DFT results

Crystal, Space group, Functional, Result
Ir2VO7, "Pnma, orthorhombic", r²SCAN+rVV10, magnetic moment per atom 0.0 μB per atom
Y5Sn2Si2, "Cmce, orthorhombic", r²SCAN, DOS at EF 0.38 per eV per atom